Calculated properties

compound & space group & system & functional & remark & result \\
\hline
La3Pt4Ge2 & C2/m & - & DFT-r2SCAN & - & elastic stiffness constant C11 135 GPa; elastic stiffness constant C12 96.1 GPa; elastic stiffness constant C13 83.8 GPa; elastic stiffness constant C22 176 GPa; elastic stiffness constant C23 106 GPa; elastic stiffness constant C33 137 GPa \\
Fr2AgCmBr6 & Fm-3m & - & r2SCAN+rVV10 & - & VBM-referenced center of mass of the occupied Br 4p partial DOS -2.03 eV \\
aluminum nitride/AlGaN (Al fraction 0.1875) heterojunction, (0001) orientation, at the in-plane lattice constant of GaN & - & - & HSE06 + SOC & - & ΔE_c (Al0.1875Ga0.8125N relative to AlN) -1.148 eV; theoretical band gap of AlN 5.080 eV; theoretical band gap of Al0.1875Ga0.8125N 3.572 eV \\
Au4CoSc5 & P4/mmm & - & DFT-r2SCAN & - & Co spin moment magnitude (with SOC) 1.54 Bohr magnetons \\
AgCuIn2Sn2S8 & Imm2 & holes & r2SCAN + SOC & The undoped crystal's own electrons and holes change the coefficient by 10 μV/K or more up to 10¹⁸ per cm³ at 600 K and up to 10¹⁹ at 900 K, and the second set's often at heavier doping and lower temperature too. Those values, of which some even have their sign reversed, hang on the gap, and on giving electrons and holes the same relaxation time. r2SCAN usually makes a gap too narrow. HSE06 gives these bands a gap of 1.38 eV & maximum PF/τ at 300 K 31 ×10¹⁰ W/(m K² s); maximum PF/τ at 600 K 37 ×10¹⁰ W/(m K² s); maximum PF/τ at 900 K 39 ×10¹⁰ W/(m K² s) \\
CaO8P2V & C2/m & - & r2SCAN+U and HSE06 & - & frequency of the most intense IR-active phonon 909 cm^-1; infrared intensity I_IR of the strongest IR-active phonon 3498 km/mol; combined IR intensity of all vibrational modes 14220 km/mol; highest polar longitudinal optical phonon frequency 1221 cm^-1 \\
EuO6Ra2Sb & Fm-3m & - & DFT-r2SCAN & - & principal component of the electric field gradient at the radium site -0.32 ×10²¹ V/m²; electric field gradient asymmetry η at the radium nucleus 0.00; principal component of the electric field gradient at the antimony site -0.051 ×10²¹ V/m²; electric field gradient asymmetry η at the antimony nucleus 0.00; absolute value of eQV_zz/h at the antimony nucleus 0.665 MHz; Sb NQR frequency ν_NQR (highest line) 0.200 MHz \\
Ca3Cu2Sn4 & C2/m & - & DFT-r2SCAN & - & elastic stiffness constant C46 -1.4 GPa \\